First-principles data

V₃Sb₂Se₃ (space group P-62m) by SevenNet-0 (machine-learned potential) -> cell volume V 169.7 Å³, number of atoms in the cell 8
calcium hafnium oxide Ca₄Hf₄O₁₁ (space group Pm) by r2SCAN -> cell volume V 254.2 Å³, number of formula units Z 1, volume per atom 13.38 Å³